Calculated properties

tetragonal SrCa2YRh (space group P4/mmm) by r²SCAN -> compression modulus 34 GPa